{"formula": "AuCu2 intermetallic", "sg": "I41/amd", "case": "(001)-oriented surface, 23.0 Å thick layer", "xc": "r2SCAN", "work function [eV]": 4.7}
{"formula": "Zr5Pt2In4 intermetallic", "sg": "Pnma", "case": "(011)-oriented surface", "xc": "r2SCAN", "work function [eV]": 4.0}
{"formula": "Ba12RhPd5 intermetallic", "sg": "C2/m", "case": "(001)-oriented surface, terminated by 3 Ba, with 3 Pd beneath", "xc": "r2SCAN+rVV10", "work function [eV]": 2.4}